{"compound": "vanadium dioxide(R)", "method": "AM05", "unit-cell volume [Å³]": 58.22, "number of atoms in the cell": 6}
{"compound": "SrTa2N4", "space_group": "P63", "method": "HSE", "cell volume [Å³]": 972.7, "number of formula units Z": 8, "volume per atom [Å³]": 17.37}